{"formula": "AgSn", "sg": "P-6m2", "xc": "PBE", "volume of the unit cell (Z = 1) [Å³]": 45.61, "volume per atom [Å³]": 22.81}
{"formula": "Ti2In", "sg": "Cmcm", "xc": "HSE06", "volume of the unit cell [Å³]": 219.2, "number of formula units Z": 4}
{"formula": "CuTiO2", "sg": "R-3m", "xc": "SevenNet-l3i5 (machine-learned potential)", "volume of the unit cell (hexagonal axes) [Å³]": 141.0, "number of atoms in the cell": 12, "volume per atom [Å³]": 11.75}
{"formula": "Mn2FeSi3", "sg": "Cmmm", "xc": "SevenNet-0 (machine-learned potential)", "volume of the unit cell [Å³]": 165.2, "number of atoms in the cell": 12}
{"formula": "BeS", "sg": "P4/nmm", "xc": "LDA", "volume of the unit cell [Å³]": 60.02, "number of formula units Z": 2}
{"formula": "MnCo3Ga2", "sg": "P2/m", "xc": "MACE-MPA-0 (machine-learned potential)", "volume of the unit cell (6 atoms) [Å³]": 72.11, "volume per atom [Å³]": 12.02}
{"formula": "ThSeS", "sg": "Pnma", "xc": "r2SCAN", "volume of the unit cell [Å³]": 286.9, "number of atoms in the cell": 12}
{"formula": "rock-salt GeSe", "sg": "Fm-3m", "xc": "r2SCAN+rVV10", "volume of the unit cell [Å³]": 175.5, "number of formula units Z": 4}
{"formula": "Pt3Ag2", "sg": "I4/mmm", "xc": "EAM (force field)", "volume of the unit cell [Å³]": 156.4, "number of atoms in the cell": 10}
{"formula": "SrPdAl3", "sg": "I4mm", "xc": "r2SCAN-L", "volume of the unit cell (10 atoms) [Å³]": 207.9}
{"formula": "ZnInGaGeN4", "sg": "Pm", "xc": "r2SCAN+SOC", "volume of the unit cell [Å³]": 99.29, "number of formula units Z": 1}
{"formula": "Cu2HfBr6", "sg": "C2/m", "xc": "rev-vdW-DF2", "volume of the unit cell (18 atoms) [Å³]": 498.8, "volume per atom [Å³]": 27.71}